- AlCdLa₃S₇ (space group P6₃): r²SCAN + SOC r²SCAN bandgap including SOC 2.75 eV
- PbRbCsS₂ (space group C2/m): r²SCAN + SOC r²SCAN bandgap including SOC 1.21 eV
- ThZrF8 (space group P21/c): r²SCAN + SOC r²SCAN bandgap including SOC 6.64 eV
- Nb₃PaK₄O₁₂ (space group Im3̄m): r²SCAN + SOC r²SCAN bandgap including SOC 2.49 eV